HSE06 predicts that Te vacancy in Te4O9 in R-3 (site 18f at 0.02 0.28 0.58) (remark: further charges may be stable) has a (3+/2+) charge transition level above the VBM of 0.32 eV, a (3+/2+) charge transition level below the CBM of 3.26 eV, a (2+/+) charge transition level above the VBM of 1.09 eV, a (2+/+) charge transition level below the CBM of 2.48 eV, a (+/0) charge transition level above the VBM of 1.23 eV and a (+/0) charge transition level below the CBM of 2.34 eV.
r2SCAN gives a nearest-neighbor v_{Zr}–v_{O} pair in HfZrO4 in Pc (ordered arrangement of the alloy atoms) (remark: v_O–v_Zr(-6) may not be converged) a (4-/6-) charge transition level above the VBM of 4.71 eV.
r2SCAN with HSE06 band edges gives La_{Ca} in Ca2TiO4 in Pnma (multiplicity 4, Wyckoff letter c, fractional position 0.22, 0.25, 0.49) (remark: further charges may be stable) a (+/0) charge transition level above the VBM of 4.43 eV and a (+/0) charge transition level below the CBM of 1.40 eV.
r2SCAN+rVV10 with HSE06 band edges gives Ge_{S} in orthorhombic GeS in Pnma (remark: further charges may be stable) a (2+/0) charge transition level above the VBM of 0.28 eV, a (2+/0) charge transition level below the CBM of 1.41 eV, a (0/2-) charge transition level above the VBM of 0.71 eV and a (0/2-) charge transition level below the CBM of 0.98 eV.
HSE06 predicts that C on Bi's site in SrMg2Bi2 in P-3m1 has a (0/-) charge transition level above the VBM of 0.02 eV and a (0/-) charge transition level below the CBM of 1.10 eV.
r2SCAN+rVV10 with HSE06 band edges predicts that v_{Mg} in MgCd3Te4 in Amm2 (remark: further charges may be stable) has a (-/2-) charge transition level above the VBM of 0.84 eV and a (-/2-) charge transition level below the CBM of 1.07 eV.
DD-RSH-CAM predicts that Al_{Ca} in CaAl2O4-II (at (0.0, 0.21, 0.13) on a 4e lattice site) (remark: further charges may be stable) has a (+/-) charge transition level above the VBM of 6.93 eV and a (+/-) charge transition level below the CBM of 1.61 eV.
HSE06 gives Mg_{Cu} in CuHg2AlTe4 in Pmn21 a (+/0) charge transition level above the VBM of 1.01 eV and a (+/0) charge transition level below the CBM of 0.00 eV.
HSE06 predicts that C_{O} in Y2WO6 in P212121 (4a site at (0.18, 0.64, 0.82)) (remark: further charges may be stable) has a (0/2-) charge transition level above the VBM of 3.41 eV and a (0/2-) charge transition level below the CBM of 1.58 eV.
DD-RSH-CAM gives v_{O} in YNbO4 in C2/m (Wyckoff position 4i (0.13, 0, 0.97)) (remark: further charges may be stable; By its imaginary polar vibration the perfect crystal would distort at 0 K, and these numbers are for the undistorted form) a (2+/0) charge transition level above the VBM of 5.07 eV and a (2+/0) charge transition level below the CBM of 1.30 eV.
r2SCAN+rVV10 with HSE06 band edges predicts that v_{Al} in Sr3Al2As4 in C2/c (remark: further charges may be stable) has a (3+/+) charge transition level above the VBM of 0.07 eV, a (3+/+) charge transition level below the CBM of 1.71 eV, a (2-/3-) charge transition level above the VBM of 0.82 eV and a (2-/3-) charge transition level below the CBM of 0.95 eV.
r2SCAN with HSE06 band edges gives Ti_{Ta} in anosovite-type Ta3N5 (multiplicity 4, Wyckoff letter c, fractional position 0, 0.2, 0.25) a (3+/-) charge transition level above the VBM of 0.85 eV and a (3+/-) charge transition level below the CBM of 1.38 eV.
HSE06 predicts that H_{i} in thoreaulite (SnTa2O6) has a (+/-) charge transition level above the VBM of 2.48 eV and a (+/-) charge transition level below the CBM of 0.55 eV.
HSE06 gives Mg_{Al} in CuAu-ordered GaAlN2 (remark: further charges may be stable) a (0/-) charge transition level above the VBM of 0.51 eV and a (0/-) charge transition level below the CBM of 3.65 eV.
HSE06 gives S_{N} in BeCN2 in I-42d a (+/-) charge transition level above the VBM of 2.86 eV, a (+/-) charge transition level below the CBM of 2.94 eV, a (-/2-) charge transition level above the VBM of 5.11 eV, a (-/2-) charge transition level below the CBM of 0.70 eV, a (2-/3-) charge transition level above the VBM of 5.12 eV and a (2-/3-) charge transition level below the CBM of 0.68 eV.
r2SCAN+rVV10 with HSE06 band edges gives Li on Mg's site in Mg2HgTe3 in Cc (site 4a at 0.0 0.25 0.5) (remark: further charges may be stable) a (+/-) charge transition level above the VBM of 0.14 eV and a (+/-) charge transition level below the CBM of 1.94 eV.